Computed values

r2SCAN predicts that MnFe2GeN in I4/mcm, tetragonal has a net moment per formula unit of 2.0 μB.
HSE06+D3 predicts that monoclinic Cu2GeS3 has a total magnetic moment of 0.00 μB per formula unit.
r2SCAN predicts that K2PbO2 in Cm, monoclinic has a net magnetic moment of 0.00 μB per formula unit.
r2SCAN predicts that PtAlSi in F-43m has a magnetic moment per formula unit of 0.00 μB.
r2SCAN predicts that MnMoB2 in I-4m2, tetragonal (remark: another spin order may be lower) has a magnetic moment per formula unit of 1.93 μB.
r2SCAN predicts that RbHgBi in P4/nmm, tetragonal has a magnetic moment of 0.00 μB/formula unit.
LAK predicts that Sr2TiMoS6 in I4/m, tetragonal (remark: another spin order may be lower) has a magnetic moment per formula unit of 1.99 μB.
r2SCAN gives Ba15SrTi24O64 in Cm, monoclinic a net magnetic moment of 0.00 μB per formula unit.